r²SCAN+rVV10 predicts that HgSb2 in I4122 has a volume of the unit cell of 382.4 Å³ and a number of atoms in the cell of 12.